formula, space group, functional, result
Cu5Sb, C2/m, GGA-PBEsol, unit cell volume 157.6 Å³; number of atoms in the cell 12
HfTaN2, "P-6m2, #187", SevenNet-0 (machine-learned potential), cell volume (4 atoms) 44.58 Å³; volume per atom 11.14 Å³
Zr2CoPd3Ge3, "Amm2, #38", r²SCAN, cell volume V (Z = 2) 288.9 Å³
CsRbBr2, "P4/mmm, #123", GGA-PBE, unit-cell volume 188.7 Å³; number of formula units Z 1; volume per atom 47.17 Å³
K2SnS3, "P-1, #2", r²SCAN, unit-cell volume 362.9 Å³; number of formula units Z 2
ordered W0.25Mo0.75S1.5Se0.5, "Imm2, #44", r²SCAN+D3(BJ), conventional cell volume (24 atoms) 445.3 Å³
NbW2CN2, "Amm2, #38", PET-OMAD-S (machine-learned potential), unit cell volume (12 atoms) 124.7 Å³
C15H17N3O3S, "P-1, #2", r²SCAN+rVV10, cell volume V (78 atoms) 705.9 Å³
Ba6Sn2PbGe3, "C2, #5", HISS, volume of the unit cell 879.5 Å³; number of atoms in the cell 24
SrZnBiSb, "I4/mmm, #139", r²SCAN+rVV10, unit cell volume 454.9 Å³; number of atoms in the cell 16
HfTi2C3, "P-3m1, #164", GGA-PBE, unit cell volume 66.20 Å³; number of formula units Z 1
BaTi2HfO6, "P4/mmm, #123", PET-OMat-S (machine-learned potential), unit-cell volume 122.0 Å³; number of formula units Z 1
HfTiCN, "P3m1, #156", PW91, unit cell volume 44.82 Å³; number of atoms in the cell 4
Rb2Mg3Mo6O16, "P-3m1, #164", r²SCAN, conventional cell volume 340.5 Å³; number of formula units Z 1
Cu3Au-type TiZn3, -, GGA-PBEsol, unit cell volume 57.34 Å³; number of atoms in the cell 4; volume per atom 14.34 Å³
ReB3, "R-3m, #166", GGA-PBEsol, "conventional cell volume (hexagonal axes, Z = 6) 216.6 Å³; volume per atom 9.023 Å³"